DFT results

AM05 run on La3Si2 [#127] finished: volume = 26.8 Å³ per atom
r2SCAN run on NaCu2CmF8 [I422] finished: theoretical band gap = 1.81 eV
r2SCAN run on Sn2Pd2Y [#129] finished: permittivity at 633 nm (ε1) = -6.3, permittivity at 633 nm (ε2) = 11
r2SCAN run on Ra2ZnN2 [I4/mmm] finished: theoretical band gap = 0.64 eV
TPSS run on AlNiRuTi [#99] finished: energy of formation = -0.66 eV per atom
r²SCAN+rVV10 run on Bi2Y6SbSe3 [#12] finished: elastic constant (C44) = 75.2 GPa, elastic constant (C55) = 34.4 GPa, elastic constant (C66) = 32.6 GPa, elastic constant (C15) = 18.9 GPa, elastic constant (C25) = -12.3 GPa, elastic constant (C35) = -9.3 GPa
HSE06 run on IrPdNiO6 [#163] finished: theoretical least direct gap = 0.93 eV
r2SCAN run on Ir5Ru2Cr [#42] finished: bulk modulus = 330 GPa
r2SCAN run on LaGeS3 [P21/c] finished: electron mass (at 11° from the normal to the bc plane) = 0.73 m_e, electron mass (along b) = 1.6 m_e, electron mass (at 11° from c) = 8.2 m_e
PET-OMAD-S (machine-learned potential) run on Cu2Cd2Ca3As4 [#164] finished: volume = 21.1 Å³ per atom
r2SCAN run on YPdPtAg [Pmmm] finished: field gradient Vzz (Y) = 2.70 ×10²¹ V/m², field gradient's asymmetry (Y) = 0.69, field gradient Vzz (Pd) = -8.29 ×10²¹ V/m², field gradient's asymmetry (Pd) = 0.55, quadrupole coupling size (Pd) = 132 MHz, highest NQR line (Pd) = 37.7 MHz
r²SCAN+rVV10 run on Nd2LiCsSe4 [#63] finished: electron mass (along a) = 0.27 m_e, electron mass (along b) = 0.80 m_e, electron mass (along c) = 1.6 m_e
r2SCAN run on WVTa [#129] finished: bulk modulus = 231 GPa
r2SCAN run on Y2Pt4CuSi3 [P-4m2] finished: mean Bader charge (Y) = 1.85 e, mean Bader charge (Pt) = -1.65 e, mean Bader charge (Cu) = 0.11 e, mean Bader charge (Si) = 0.93 e
r²SCAN with spin–orbit coupling run on TaLiO3 [#160] finished: r2SCAN gap with the coupling = 3.47 eV [measured: TaLiO3 (R3c): band gap 4.7 eV]
Boltzmann equation in r²SCAN run on Bi2SiO5 [Cmc21] finished: share of the lattice thermal conductivity that is tunnelling between modes at 300 K by the Boltzmann equation in r2SCAN = 23.25 %, ratio of the lattice thermal conductivity in r2SCAN at 300 K in the best direction to that in the worst = 3.02, lattice thermal conductivity in r2SCAN at 300 K in the worst direction = 1.04 W/(m K), mean width of the phonons, as a share of their frequency, in r2SCAN at 300 K = 4.2 %, mean lattice thermal conductivity at 300 K by the Boltzmann equation in r2SCAN = 1.96 W/(m K)
OFR2 run on HgPb4Te5 [#139] (remark: doubtful: it includes the strain energy of another functional's geometry) finished: energy of formation = -0.35 eV per atom
r2SCAN run on PdFe2Zr8 [#12] finished: largest spin moment within a sphere = 0.99 μB
PBEsol+DMFT at 600 K with a fixed double counting run on NiMn3Nb2 [#194] finished: magnetic ions' share of the states at the poorer edge of the gap by DMFT, taken as 0 if there is no gap or a wide band sets it = 0.00 %
r²SCAN+rVV10 run on orthorhombic K2PtS2(011) deposited on α-Li3N(10-10) finished: work of separation = 0.39 J/m², shortest distance across = 2.51 Å, interface dipole = -0.75 eV
r²SCAN+U shifted to the HSE06 gap run on U2MgBa3O9 [#164] finished: refractive index at long wavelengths = 2.01, electronic permittivity = 4.04, refractive index at 589 nm = 2.05, birefringence at long wavelengths = 0.015, birefringence at 589 nm = 0.018, Abbe number = 35
r²SCAN+U run on CoRaPoO6 [#5] finished: sizes of spin moments (with spin-orbit coupling, Co) = 0.94 μB
r²SCAN+rVV10 run on K2Na3SiP3 [Pnma] finished: mean Bader charge (K) = 0.76 e, mean Bader charge (Na) = 0.81 e, mean Bader charge (Si) = 1.75 e, mean Bader charge (P) = -1.90 e
PBEsol run on IrSbAs [#14] (remark: without LO-TO splitting) finished: top optical phonon = 296 cm⁻¹